| formula | space group | system | theory | remark | mean electron mass [m_e] |
|---|---|---|---|---|---|
| monoclinic MgMnO5P | Cc | - | r2SCAN+U | - | 2.60 |
| AgZnF5 | C2/c | - | r²SCAN | - | 2.40 |
| YAgNiF6 | P-31c | - | r2SCAN+U | - | 0.59 |
| trigonal Sn2HfS3Se3 | P3m1 | - | TM | - | 0.45 |
| monoclinic GaSeI | C2/m | - | rVV10 | - | 0.36 |
| tetragonal SrCs2H2F2 | I4/mmm | - | r2SCAN+rVV10 | - | 0.58 |
| tetragonal C24H20Si | P-421c | ε_biax = +1% in the (110) plane, all other strains zero | r2SCAN+D3(BJ) | - | 1.94 |
| monoclinic C4H9Cl2F3O3PTeSb | P21/c | - | HISS+SOC | - | 1.31 |
| Pb2SnHf3O9 | P4/mmm | - | r2SCAN+rVV10 | doubtful | 0.28 |
| rhombohedral Zn3Hg2S3Se2 | R3m | - | r²SCAN | - | 0.08 |
| CaAcCr2O8 | I-4m2 | - | r2SCAN+U | - | 4.70 |
| Tl2Ni3PtS6 | P-3m1 | - | r²SCAN | - | 0.62 |
| monoclinic CrAgTlCl6 | C2 | - | r2SCAN+U+rVV10 | - | 11.00 |
| orthorhombic Sm2BaO4 | Pnma | - | r²SCAN | - | 0.70 |
| triclinic C10H17NO5S | P-1 | - | r2SCAN+rVV10 | - | 16.00 |
| rhombohedral BiKPo2 | R-3m | - | r2SCAN+rVV10 | - | 0.10 |